DFT results

At the DFT (r2SCAN) level, LiMgHgGa (F-43m) shows a cell volume V of 292.6 Å³ and a number of formula units Z of 4.
At the r2SCAN+rVV10 level, K2GeSe2S (C2/m) shows a cell volume V (Z = 4) of 717.4 Å³ and a volume per atom of 29.89 Å³.
At the r2SCAN+rVV10 level, titanium dioxide (I-42d) shows a cell volume V (Z = 4) of 278.2 Å³.
At the DFT (r2SCAN) level, PuSb (P4/mmm) shows a cell volume V (Z = 1) of 54.13 Å³.
At the DFT (PBEsol) level, AuAl (P4/nmm) shows a cell volume V (4 atoms) of 66.04 Å³.
At the DFT (r2SCAN) level, La4PtNiPd2 (Pmm2) shows a cell volume V of 198.8 Å³ and a number of atoms in the cell of 8.
According to TPSS, MgSnPSb (I212121) has a cell volume V of 478.1 Å³ and a number of formula units Z of 4.
At the MACE-MPA-0+D3(BJ) (machine-learned potential) level, Al6PSb5 (Pmm2) shows a cell volume V (12 atoms) of 325.8 Å³.
According to DFT (r2SCAN), Y3Mg3Ga2Si (P-62m) has a cell volume V of 200.9 Å³ and a number of formula units Z of 1.
According to DFT (PBE), GaAl2N3 (P3m1) has a cell volume V (Z = 1) of 66.07 Å³.
According to MACE-MPA-0 (machine-learned potential), NiGaF5 (Immm) has a cell volume V (Z = 2) of 177.9 Å³.
At the DFT (r2SCAN) level, Fe2VGa (Fm-3m) shows a cell volume V (16 atoms) of 194.6 Å³.
At the DFT (r2SCAN) level, B2 cesium auride shows a cell volume V of 78.02 Å³, a number of atoms in the cell of 2 and a volume per atom of 39.01 Å³.
According to DFT (PBEsol), MgCdGe2As4 (P1) has a cell volume V (24 atoms) of 594.3 Å³.
According to MACE-MPA-0 (machine-learned potential), HfZr2Nb2N5 (R3m) has a cell volume V (hexagonal axes) of 348.6 Å³ and a number of formula units Z of 3.
According to r2SCAN+U, Be2V(PO4)2 (P-3c1) has a cell volume V of 265.2 Å³ and a number of formula units Z of 2.